Within MACE-MPA-0 (machine-learned potential), Pd1 Si2 Ti1 in P4/mmm is found to have a unit cell volume (4 atoms) of 55.88 Å³.